Calculated properties

compound  space group  system  functional  remark  result
CuNi2O4  Fd-3m  -  r2SCAN+U  -  formation energy from the elements -0.94 eV per atom
KBC4N4  I41/a  -  r2SCAN  -  volume per atom 17.3 A^3/atom
Cu2Al9  P21/c  applied [010]–[100] shear of +4.5%  r2SCAN  -  DOS near EF (about ±0.4 eV) 0.319 states/eV per atom; shearing stress (τ) 1.524 GPa
YAg2Al3  P6/mmm  -  r2SCAN  -  B0 99 GPa
Rb5Au3O2  Pbam  at 300 K  r2SCAN+rVV10  -  lattice thermal conductivity κL 0.47 W/(m·K); lattice thermal conductivity κl in the absence of isotopic disorder 0.47 W/(m·K); lattice thermal conductivity including grain-boundary scattering (100 nm grains) 0.43 W/(m·K); phonon thermal diffusivity 0.35 mm²/s; volumetric heat capacity at constant volume 1.36 MJ/(m³ K); heat-capacity-weighted anharmonic linewidth (% of frequency) 5.9
C8H12NNaO10  P-1  -  r2SCAN+rVV10  -  electron effective mass m* 6.80 mₑ
Y2CoRuGa  Imm2  -  r2SCAN  -  formation energy from the elements -0.41 eV per atom
MgSi  P21/m  (013) slab  r2SCAN  -  work function 4.25 eV
Li2AgBr2Cl  Cmc21  -  r2SCAN + SOC  -  energy separation of the spin-split valence bands 2 meV; energy separation of the spin-split conduction bands 0.00 meV
Zn4BeS5  I-4m2  Zn-site Al (Al_Zn), Wyckoff position 4e (0, 0, 0.2), at the chemical potential limit most favorable to the defect  r2SCAN with HSE06 band edges  further charges may be stable  defect formation energy with EF halfway between the VBM and CBM -0.12 eV
lithium niobate-type MgTiO3  -  -  PBEsol  -  hole effective mass (harmonic mean over directions) 1.872 mₑ; Hill-averaged shear modulus GH 84.05 GPa; Young's modulus E in the Hill approximation 216.6 GPa; elastic stiffness c11 318.5 GPa; elastic stiffness c12 128.3 GPa
Ru5Ge2Si3  P2/m  -  PBEsol  -  volume per atom 12.8 A^3/atom
FeInO  P4/mmm  -  r2SCAN+rVV10  -  imaginary part of the interband dielectric function at 3 eV 6.4; imaginary part of the interband dielectric function at 5 eV 3.3
Cs3Ge2Cl7  I4/mmm  -  r2SCAN+rVV10  -  centroid of the occupied Cl 3p PDOS (E_VBM = 0) -3.61 eV
MgCd2BeSSe3  Pm  -  PBEsol  doubtful  ε∞ (isotropic average) 6.409; zero-frequency electronic refractive index (directional average) 2.532
C10H22N4S2  P21/c  -  r2SCAN+rVV10  -  electric field gradient (EFG) Vzz at sulfur nuclei 21.5 ×10²¹ V/m²; EFG asymmetry parameter η at the S site 0.02; unsigned quadrupole coupling constant (QCC) of S 36.0 MHz; S NQR frequency ν_NQR (highest line) 18.0 MHz